Computed values

NbSbO4 (Pnna), electrons; r²SCAN with spin–orbit coupling; highest power factor over relaxation time (300 K) 10 ×10¹⁰ W/(m K² s); highest power factor over relaxation time (600 K) 24 ×10¹⁰ W/(m K² s); highest power factor over relaxation time (900 K) 36 ×10¹⁰ W/(m K² s)
diamond cubic silicon (#227), Na_i-C_Si complex; HSE06 (remark: shallow levels aren't counted); highest stable charge 1 e
PaCl5 (protactinium pentachloride) (#15), (001) surface, Cl-terminated, with Cl and PaCl beneath; r²SCAN+rVV10; surface energy 0.17 J/m²
2H-tungsten diselenide, Sn_Se center, in the growth regime where the defect forms most readily; r²SCAN+rVV10 with HSE06 band edges; formation energy with Fermi level at valence band top (charge +1) 2.31 eV; formation energy with Fermi level at valence band top (charge 0) 2.41 eV; formation energy with Fermi level at valence band top (charge -1) 3.04 eV; formation energy with Fermi level at valence band top (charge -2) 4.11 eV